First-principles data

According to r2SCAN+U+rVV10, ZnMn₅Cl₁₂ in C2/m, monoclinic has a calculated bandgap of 3.8 eV.
According to PBEsol+U+D3, CuAgSO4 in I-4 has a calculated bandgap of 0.9 eV.
According to HSE, Y₇WSi₈O₂₈ in P1, triclinic has a calculated bandgap of 3.2 eV.
At the vdW-DF3-opt1 level, Ta₂NbCN₂ in P3m1, trigonal shows a calculated bandgap of 0.0 eV.
According to r²SCAN, K₂GdF₅ in Pnma, orthorhombic has a calculated bandgap of 6.4 eV.
According to HSE, RbLaCdSe₃ in Cmcm, orthorhombic has a calculated bandgap of 2.9 eV.
At the HSE level, AgCuZrTe₃ in C2/m, monoclinic shows a calculated bandgap of 0.7 eV.
According to WC, Ni₄GeSi in P4/mmm, tetragonal has a calculated bandgap of 0.0 eV.